Simulation summary

According to r2SCAN+rVV10, Zr4AsTe5 (C2/m) has a unit cell volume (Z = 4) of 1098 Å³. According to HSE, hexagonal ScNi2Al (P6_3/mmc) has a cell volume (8 atoms) of 115.4 Å³. At the r²SCAN level, Na2CdF4 (Fd-3m) shows a unit cell volume (56 atoms) of 813.1 Å³. According to r²SCAN, Sr2NiMoO6 (I4/m) has a volume of the conventional unit cell (Z = 2) of 242.2 Å³. According to LDA, zincblende GaP (F-43m) has a unit cell volume (8 atoms) of 160.6 Å³. At the r²SCAN level, orthorhombic BaUWO7 (Cmcm) shows a unit cell volume (40 atoms) of 570.0 Å³. According to GGA-PBEsol, BaAl2Zr2O8 (P-3) has a cell volume (13 atoms) of 228.3 Å³. According to r2SCAN+U, monoclinic CuMg5O6 (C2) has a unit cell volume (48 atoms) of 449.3 Å³. At the GGA-PBEsol level, trigonal Pb5SnTe6 (P-3m1) shows a conventional cell volume (12 atoms) of 396.9 Å³. At the r2SCAN+rVV10 level, orthorhombic K2Cu2SnTe4 (Fmm2) shows a unit cell volume of 1042 Å³ and a number of atoms in the cell of 36. At the PET-OMat-S (machine-learned potential) level, ReFe (Pmma) shows a unit cell volume (4 atoms) of 50.83 Å³. At the r2SCAN+rVV10 level, triclinic AgCu2PuCl8 (P-1) shows a unit-cell volume (Z = 1) of 292.9 Å³ and a volume per atom of 24.41 Å³.